Calculated properties

DFT (r2SCAN) predicts that orthorhombic NbVPt2 in No. 65 has an energy above hull of 47 meV/atom, a cohesive energy of 6.26 eV/atom, a states at Fermi level of 0.61 per eV per atom, an unenhanced Sommerfeld coefficient of 5.80 mJ/(mol K²), a density of 14.45 g/cm³ and a formation energy with spin-orbit coupling of -0.642 eV/atom.

DFT (r2SCAN) gives monoclinic CoNi4Pt3 in No. 12 an energy above hull of 55 meV/atom, a cohesive energy of 5.11 eV/atom, a states at Fermi level of 0.71 per eV per atom, an unenhanced Sommerfeld coefficient of 13.44 mJ/(mol K²), a density of 14.31 g/cm³ and a formation energy with spin-orbit coupling of -0.059 eV/atom.

PBEsol+DMFT gives tetragonal FeCuGa2 in No. 123 (-1.2% uniaxial deformation along [001]) an electronic heat capacity coefficient γ of 24.752 mJ/(mol K²).

DFT (r2SCAN) gives ZrCuGe2 in P4/nmm a vibrational entropy (50 K) of 9.2 J/(mol K), a vibrational entropy (100 K) of 40.0 J/(mol K), a vibrational entropy (200 K) of 93.6 J/(mol K), a vibrational entropy (298 K) of 130.4 J/(mol K), a vibrational entropy (600 K) of 198.0 J/(mol K) and a vibrational entropy (1000 K) of 248.4 J/(mol K).

DFT (r2SCAN) predicts that rhombohedral YbCuAl2 in No. 166 has an energy above hull of 8 meV/atom, a cohesive energy of 3.70 eV/atom, a states at Fermi level of 0.67 per eV per atom, an unenhanced Sommerfeld coefficient of 6.36 mJ/(mol K²), a density of 6.81 g/cm³ and a formation energy with spin-orbit coupling of -0.442 eV/atom.

DFT (r2SCAN) gives CuAu8Ge2 in C2/m an energy above hull of 98 meV/atom, a cohesive energy of 3.46 eV/atom, a states at Fermi level of 0.31 per eV per atom, an unenhanced Sommerfeld coefficient of 7.9 mJ/(mol K²), a density of 15.38 g/cm³ and a formation energy with spin-orbit coupling of 0.084 eV/atom.

PBEsol+DMFT predicts that monoclinic Hf4Mn2FeCo5 in No. 12 has an electronic heat capacity coefficient γ of 81.49 mJ/(mol K²).

DFT (r2SCAN) predicts that amorphous Fe56Hf18Si16Ta10 (remark: a learned potential made the glass) has a vibrational entropy at 300 K of 3.88 k_B per atom and a zero-point energy of 35.1 meV/atom.

DFT (r2SCAN) gives cubic La4Pd12Ga in No. 229 an energy above hull of 0.0 meV/atom, a cohesive energy of 4.85 eV/atom, a states at Fermi level of 0.24 per eV per atom, an unenhanced Sommerfeld coefficient of 9.7 mJ/(mol K²) and a density of 9.93 g/cm³.

DFT (r2SCAN) predicts that Y7Pd2Zn in P4/mbm has an energy above hull of 6 meV/atom, a cohesive energy of 4.31 eV/atom, a states at Fermi level of 1.15 per eV per atom, an unenhanced Sommerfeld coefficient of 27.0 mJ/(mol K²) and a density of 5.56 g/cm³.

r2SCAN+DMFT at 600 K with a fixed double counting gives Ti2InN MAX phase a magnetic ions' share of the states at the poorer edge of the gap by DMFT, taken as 0 if there is no gap or a wide band sets it of 0.00 % and an electronic heat capacity coefficient by DMFT of 6.16 mJ/(mol K²).

r2SCAN+rVV10 predicts that olivine-type Mn2SnSe4 has an isochoric heat capacity (50 K) of 70.0 J/(mol K), an isochoric heat capacity (100 K) of 126.7 J/(mol K), an isochoric heat capacity (200 K) of 159.6 J/(mol K), an isochoric heat capacity (298 K) of 167.3 J/(mol K), an isochoric heat capacity (600 K) of 172.9 J/(mol K) and an isochoric heat capacity (1000 K) of 173.6 J/(mol K).